DFT results

Q: What does HSE06 hybrid DFT give for Li2Ti12O25 (P1)?
A: The calculated bandgap energy is 4.61 eV.

Task: estimate the GGA-PBEsol result for Ag substituting for Ru in CaRuGa2 (R-3m) (1 in 8).
Answer: DOS within ~0.4 eV of EF 0.473 states/eV per atom

Task: estimate the r2SCAN+U shifted to the HSE06 gap result for Li3Mn3CrO8 (C2/m).
Answer: calculated absorption onset relative to the band gap 0.47 eV, threshold energy for direct absorption of 10 per micrometer 2.63 eV, direct-transition absorption coefficient α(589 nm) 0.30 per μm and ideal PCE at 0.5 μm absorber thickness (direct transitions only) 13.9 %

Q: What does r2SCAN+rVV10 give for Ba2InBiO (P21/m)?
A: The phonon cut-off frequency ν_max is 426 cm-1, the highest longitudinal-optic mode frequency at the Brillouin zone centre is 426 cm-1, the average phonon wavenumber is 128 cm-1, the Debye temperature from the mean lattice vibrational frequency is 246 K, the width of the largest phonon bandgap is 77 cm-1 and the phonon zero-point energy EZP is 23.9 meV atom⁻¹.

Q: What does r2SCAN+rVV10 give for AgBi2Se4 (C2/m)?
A: The DOS(EF) is 0.67 per eV per atom.

Task: estimate the r2SCAN+rVV10 result for BaSrPdCu (R3m).
Answer: imaginary part of the interband dielectric function at 3 eV 6.3 and imaginary part of the interband dielectric function at 5 eV 2.7

Q: What does WC give for S substituting for C in tetragonal YC2 (I4/mmm) (10% S)?
A: The DOS within ~0.4 eV of EF is 0.230 states/eV per atom.

Task: estimate the r2SCAN meta-GGA result for a Cu substitutional on Ir (Cu_Ir) (next to 2 In and 10 Ir) in Ir8In (I4/mmm) (1 in 24).
Answer: energy of substitution 0.01 eV

Q: What does r2SCAN+rVV10 give for amorphous As37Ge28Se35 (remark: a learned potential made the glass)?
A: The mass density ρm is 4.685 g/cc, the Young's modulus is 27.941 GPa, the average coordination number is 2.933, the mean nearest-neighbour bond distance is 2.450 angstrom and the formation energy E_f is -0.042 eV atom⁻¹.

Q: What does HSE06 hybrid DFT give for Mg2BeZnSe4 (I-42m) (remark: without LO-TO splitting)?
A: The highest Γ-point phonon frequency is 462 cm-1.

Task: estimate the r2SCAN+rVV10 result for C7H10ClN (Pca21).
Answer: energy above the convex hull 123 meV atom⁻¹, energy of cohesion 4.59 eV atom⁻¹ and mass per unit volume 1.36 g/cc

Q: What does r2SCAN meta-GGA give for Ti2MoCo6Ni3 (R3m)?
A: The Ti 3d PDOS per atom integrated over occupied states is 3.0, the mean energy of the filled titanium 3d states measured from the Fermi level is -2.57 eV, the Mo 4d PDOS per atom integrated over occupied states is 5.4, the mean energy of the filled molybdenum 4d states measured from the Fermi level is -3.54 eV, the Co 3d PDOS per atom integrated over occupied states is 7.9 and the mean energy of the filled cobalt 3d states measured from the Fermi level is -2.15 eV.

Task: estimate the r2SCAN+rVV10 with HSE06 band edges result for tetragonal germanium dioxide (110) with a rhombohedral CaMgC2O6(21-34) overlayer.
Answer: valence band offset of CaMgC2O6 with respect to GeO2 -0.40 eV and conduction band offset of CaMgC2O6 with respect to GeO2 3.05 eV

Q: What does HSE06 hybrid DFT give for CdBeSe2 (I-42d)?
A: The calculated minimum vertical gap between the valence and conduction bands is 2.78 eV, the calculated band-gap energy (incl. SOC) is 2.66 eV, the mass per unit volume is 5.23 g/cc and the signed distance to the hull of all other phases (positive above) is 35 meV atom⁻¹.

Task: estimate the r2SCAN + spin-orbit coupling result for Co3Zn5 (Cmmm).
Answer: spin magnetization 0.54 T

Q: What does r2SCAN meta-GGA give for a neutral Al vacancy (Vac_Al) in VAl10 (Fd-3m) (site 16d at 0.5 0.5 0.5, Al-rich)?
A: The formation energy before geometry optimization is 0.89 eV and the ΔM_tot is 0.0 Bohr magnetons.

Task: estimate the r2SCAN meta-GGA result for Y2Sc3S6 (C2/m).
Answer: C_abs/V of a small sphere in water (400–700 nm) 15 μm²/μm³ and C_abs/V of a small sphere in water (700–1350 nm) 28 μm²/μm³

Task: estimate the r2SCAN meta-GGA result for Sc8As3Se4 (C2/m).
Answer: stiffness coefficient c44 42.1 GPa, stiffness coefficient c55 41.2 GPa, stiffness coefficient c66 39.6 GPa, stiffness coefficient c15 0.8 GPa, stiffness coefficient c25 1.0 GPa and stiffness coefficient c35 0.9 GPa

Task: estimate the r2SCAN meta-GGA result for ordered Cs0.5Rb0.5LaO2 (P-6m2) (+1.5% biaxial strain in the (0001) plane).
Answer: strain energy 5.440 meV atom⁻¹ and average in-plane stress (tensile positive) 2.782 GPa

Task: estimate the TASK result for NaGaBi (C2/m) (+1.2% shear strain between [100] and [010]).
Answer: DOS within ~0.2 eV of EF 0.022 states/eV per atom

Q: What does HSE06 hybrid DFT give for Ca4Pt (P2/m)?
A: The E_f is -0.45 eV atom⁻¹.

Q: What does GGA-PBEsol give for Rb2YSbTe4 (P2/m) (remark: without LO-TO splitting)?
A: The highest Γ-point phonon frequency is 170 cm-1.

Q: What does r2SCAN+rVV10 give for cinnabar HgTe (P3121)?
A: The mass per unit volume is 8.84 g/cc, the signed distance to the hull of all other phases (positive above) is 9 meV atom⁻¹ and the energy of cohesion is 1.78 eV atom⁻¹.
Experimentally, HgTe (F-43m) has a cohesive energy of 1.6 eV per atom (298 K). Experimentally, HgTe (zincblende, F-43m) has a density of 8.076 g/cm³ (300 K).

Q: What does r2SCAN+rVV10 give for FrAuS (Cmcm)?
A: The energy offset between the first and second valence bands is 1.27 eV.